Formula & Symmetry & System & Functional & Result \\
\hline
CrB-type tantalum monoboride (TaB) & - & - & PBEsol, harmonic & ratio of the lowest phonon gap's upper edge to its lower (1 if there is no gap) by PBEsol 2.1; zero-point energy by PBEsol 70.0 meV per atom; vibrational entropy at 298 K by PBEsol 37.2 J/(mol K) \\
O$_4$TeZn & P2/c & element: Te & PBEsol, harmonic & ratio of the lowest phonon gap's upper edge to its lower (1 if there is no gap) by PBEsol 1.02; zero-point energy by PBEsol 67.7 meV per atom; vibrational entropy at 298 K by PBEsol 115.2 J/(mol K); mean frequency of Te's vibrations by PBEsol 239 cm⁻¹; mean force constant of Te by PBEsol 641 N/m; root-mean-square displacement of Te along one axis at 0 K by PBEsol 0.029 Å \\
Zr5Sb3As & P63/mcm & element: Sb & PBEsol, harmonic & ratio of the lowest phonon gap's upper edge to its lower (1 if there is no gap) by PBEsol 1; zero-point energy by PBEsol 28.5 meV per atom; vibrational entropy at 298 K by PBEsol 313.2 J/(mol K); mean frequency of Sb's vibrations by PBEsol 137 cm⁻¹; mean force constant of Sb by PBEsol 149 N/m; root-mean-square displacement of Sb along one axis at 0 K by PBEsol 0.0339 Å \\
CeMg2Si2-type As$_2$BaPd$_2$ & - & element: Ba & PBEsol, harmonic & ratio of the lowest phonon gap's upper edge to its lower (1 if there is no gap) by PBEsol 1; zero-point energy by PBEsol 22.4 meV per atom; vibrational entropy at 298 K by PBEsol 208.5 J/(mol K); mean frequency of Ba's vibrations by PBEsol 87 cm⁻¹; mean force constant of Ba by PBEsol 66 N/m; root-mean-square displacement of Ba along one axis at 0 K by PBEsol 0.0393 Å \\
InTi & P4/mmm & - & PBEsol, harmonic & ratio of the lowest phonon gap's upper edge to its lower (1 if there is no gap) by PBEsol 1; zero-point energy by PBEsol 30.4 meV per atom; vibrational entropy at 298 K by PBEsol 66.4 J/(mol K) \\
ordered GaSb$_{0.25}$As$_{0.75}$ & P$\bar{4}$3m & element: Sb & PBEsol, harmonic & ratio of the lowest phonon gap's upper edge to its lower (1 if there is no gap) by PBEsol 1; zero-point energy by PBEsol 30.9 meV per atom; vibrational entropy at 298 K by PBEsol 69.6 J/(mol K); mean frequency of Sb's vibrations by PBEsol 137 cm⁻¹; mean force constant of Sb by PBEsol 173 N/m; root-mean-square displacement of Sb along one axis at 0 K by PBEsol 0.038 Å \\
C$_4$HfNb$_3$ & Pm$\bar{3}$m & - & PBEsol, harmonic & ratio of the lowest phonon gap's upper edge to its lower (1 if there is no gap) by PBEsol 2.11; zero-point energy by PBEsol 71.0 meV per atom; vibrational entropy at 298 K by PBEsol 144.0 J/(mol K); harmonic heat capacity per volume at 298 K by PBEsol 2.708 MJ/(m³·K) \\
double perovskite Ba$_2$O$_6$SbSc & - & - & PBEsol, harmonic & ratio of the lowest phonon gap's upper edge to its lower (1 if there is no gap) by PBEsol 1.13; zero-point energy by PBEsol 56.2 meV per atom; vibrational entropy at 298 K by PBEsol 230 J/(mol K); frequency of the octahedra's tilt (negative if imaginary) by PBEsol 102 cm⁻¹ \\
Au$_3$LaSr & Cmcm & - & PBEsol, harmonic & ratio of the lowest phonon gap's upper edge to its lower (1 if there is no gap) by PBEsol 1; zero-point energy by PBEsol 15.3 meV per atom; vibrational entropy at 298 K by PBEsol 253.5 J/(mol K) \\
Hg$_2$MgSe$_3$ & Imm2 & - & PBEsol, harmonic & ratio of the lowest phonon gap's upper edge to its lower (1 if there is no gap) by PBEsol 1.47; zero-point energy by PBEsol 23.9 meV per atom; vibrational entropy at 298 K by PBEsol 271.8 J/(mol K) \\
InScSe$_2$ & P6$_3$/mmc & - & PBEsol, harmonic & ratio of the lowest phonon gap's upper edge to its lower (1 if there is no gap) by PBEsol 1.04; zero-point energy by PBEsol 23.1 meV per atom; vibrational entropy at 298 K by PBEsol 168.0 J/(mol K) \\
orthorhombic lanthanum indium oxide (LaInO3) & Pnma & element: O & PBEsol, harmonic & ratio of the lowest phonon gap's upper edge to its lower (1 if there is no gap) by PBEsol 1.02; zero-point energy by PBEsol 51.4 meV per atom; vibrational entropy at 298 K by PBEsol 123.5 J/(mol K); mean frequency of O's vibrations by PBEsol 360 cm⁻¹; mean force constant of O by PBEsol 140 N/m; root-mean-square displacement of O along one axis at 0 K by PBEsol 0.0608 Å \\
ordered In$_{0.875}$Al$_{0.125}$As & F$\bar{4}$3m & element: In & PBEsol, harmonic & ratio of the lowest phonon gap's upper edge to its lower (1 if there is no gap) by PBEsol 1.31; zero-point energy by PBEsol 28.3 meV per atom; vibrational entropy at 298 K by PBEsol 75.8 J/(mol K); mean frequency of In's vibrations by PBEsol 118 cm⁻¹; mean force constant of In by PBEsol 127 N/m; root-mean-square displacement of In along one axis at 0 K by PBEsol 0.0428 Å \\
pyrite-type magnesium dioxide (MgO2) & - & - & PBEsol, harmonic & ratio of the lowest phonon gap's upper edge to its lower (1 if there is no gap) by PBEsol 1.54; zero-point energy by PBEsol 77.0 meV per atom; vibrational entropy at 298 K by PBEsol 43.2 J/(mol K); harmonic heat capacity per volume at 298 K by PBEsol 3.16 MJ/(m³·K) \\